First-principles data

| Formula | Symmetry | Case | Theory | Remark | Result |
|---|---|---|---|---|---|
| orthorhombic ZnGaON | Pca2_1, no. 29 | C-on-O substitution | HSE | - | transition level above valence band (0/-1) 1.72 eV; transition level below conduction band (0/-1) 0.96 eV; transition level above valence band (-1/-2) 2.56 eV; transition level below conduction band (-1/-2) 0.12 eV |
| La3GeN | C2/m | neutral La vacancy (13-fold site), 30-atom cell, from the pure elements | r²SCAN+SOC | doubtful: it includes the strain energy of another functional's geometry | formation energy 0.60 eV |